Calculated properties

* cubic Laves phase LuCo$_2$(111) surface in #227: r2SCAN surface energy per unit area 1.8 J/m^2
* Tl2PdF8 in C2/m: r²SCAN shifted to the HSE06 gap RI at 589 nm (37° from the c axis) 1.86, n$_b$(589 nm) 1.88, real part of the refractive index at 589 nm with the electric field 22° off the a axis 2.27
* thulium cobalt oxide (TmCoO3) in Pnma, no. 62, at 600 K: r²SCAN+U median mean free path Λ of thermal energy carriers 31 nm, median group speed of heat-conducting phonon modes 3.0 km/s, median τ of heat-carrying phonons 7.9 ps
* OsBr$_6$F$_2$ in #14: r²SCAN+rVV10 absolute local spin moment on Os including SOC 0.87 μ_B, absolute local spin moment on F including SOC 0.16 μ_B